Simulation summary

Task: estimate the GFN1-xTB (tight binding) result for AlGa3P4 (P-43m).
Answer: unit cell volume 177.8 Å³ and number of atoms in the cell 8

Q: What does PBEsol give for Cs2In2Bi2S (I4/mmm)?
A: The unit cell volume is 537.8 Å³ and the number of formula units Z is 2.

Task: estimate the PET-MAD-S 1.6 (machine-learned potential) result for GaAl3Sb4 (Amm2).
Answer: unit cell volume 470.5 Å³ and number of formula units Z 2

Q: What does r2SCAN+U give for KNpCl5 (C2/c)?
A: The unit cell volume is 971.3 Å³ and the number of formula units Z is 4.

Task: estimate the PBEsol result for Hf10Ga6N (P-31m).
Answer: unit cell volume 302.5 Å³, number of formula units Z 1 and volume per atom 17.79 Å³

Task: estimate the SCAN result for PbC3 (P-4m2).
Answer: unit cell volume 48.19 Å³ and number of atoms in the cell 4

Task: estimate the PET-MAD-S 1.6 (machine-learned potential) result for RuBiAs (P21/c).
Answer: unit cell volume (12 atoms) 251.9 Å³ and volume per atom 20.99 Å³

Task: estimate the r²SCAN result for Cu2ZrSn (P63/mmc).
Answer: unit cell volume (8 atoms) 134.7 Å³

Task: estimate the r²SCAN result for LaPd (Cmcm).
Answer: unit cell volume 617.3 Å³ and number of atoms in the cell 24

Task: estimate the PBEsol result for Co2Pd6Ni (Fmmm).
Answer: unit cell volume 478.8 Å³ and number of atoms in the cell 36

Task: estimate the r2SCAN+rVV10 result for Ga5Si2As5Se4 (C2).
Answer: unit cell volume (64 atoms) 1517 Å³

Q: What does MACE-MPA-0 (machine-learned potential) give for Hf4Zr2C3N3 (Cm)?
A: The unit cell volume is 293.3 Å³ and the number of formula units Z is 2.

Q: What does r²SCAN give for rock-salt NbC?
A: The unit cell volume is 91.57 Å³ and the number of formula units Z is 4.

Task: estimate the PBEsol result for BeZn2OTe2 (P63mc).
Answer: unit cell volume (12 atoms) 245.3 Å³ and volume per atom 20.44 Å³

Q: What does r2SCAN+rVV10 give for CaAl2O(BO3)2 (R32)?
A: The unit cell volume (hexagonal axes, Z = 3) is 468.0 Å³ and the volume per atom is 13.00 Å³.

Task: estimate the r2SCAN+U result for γ-MnO(OH) (P21/c).
Answer: unit cell volume (Z = 4) 136.5 Å³

Task: estimate the SevenNet-l3i5 (machine-learned potential) result for SrAl2HfO6 (R32).
Answer: unit cell volume (hexagonal axes) 310.6 Å³ and number of formula units Z 3

Task: estimate the revPBE+D3 result for ω-WB2.
Answer: unit cell volume 107.3 Å³, number of formula units Z 4 and volume per atom 8.940 Å³

Q: What does r²SCAN give for Mg2ZrAu (P3)?
A: The unit cell volume is 1452 Å³ and the number of formula units Z is 18.

Q: What does MACE-MPA-0 (machine-learned potential) give for Ti3Se (Cmcm)?
A: The unit cell volume (Z = 4) is 262.7 Å³.

Q: What does PBEsol give for In2Al3P4As (R3m)?
A: The unit cell volume (hexagonal axes, 30 atoms) is 684.4 Å³.

Task: estimate the PBE result for 2H-CuGaO2.
Answer: unit cell volume (Z = 2) 91.47 Å³

Task: estimate the PET-OMat-S (machine-learned potential) result for Pb2FeNbO6 (P4/mmm).
Answer: unit cell volume 133.2 Å³ and number of atoms in the cell 10

Q: What does PBEsol give for Hf3Al4C6 (R-3m)?
A: The unit cell volume (hexagonal axes, 39 atoms) is 459.0 Å³.

Task: estimate the r²SCAN result for PtSi (I4/mcm).
Answer: unit cell volume (16 atoms) 313.8 Å³

Q: What does HSE06 give for hexagonal Laves phase Mn2Co3Ge?
A: The unit cell volume (Z = 2) is 161.3 Å³.

Q: What does PBEsol give for FeCo5Zn2 (I4/mmm)?
A: The unit cell volume (Z = 2) is 177.2 Å³.

Task: estimate the PBEsol result for InAl4N2P3 (I-4m2).
Answer: unit cell volume (Z = 2) 329.3 Å³ and volume per atom 16.47 Å³

Q: What does r²SCAN give for SrCa4Si2 (I-4m2)?
A: The unit cell volume (154 atoms) is 5319 Å³ and the volume per atom is 34.54 Å³.

Task: estimate the PBEsol result for KNa3Nb4O12 (Im-3m).
Answer: unit cell volume 494.2 Å³, number of formula units Z 2 and volume per atom 12.36 Å³

Q: What does EAM (force field) give for PtPd5 (C2/m)?
A: The unit cell volume is 175.3 Å³ and the number of formula units Z is 2.

Task: estimate the r²SCAN result for Tb2Rh4In3 (Cmce).
Answer: unit cell volume (36 atoms) 702.7 Å³ and volume per atom 19.52 Å³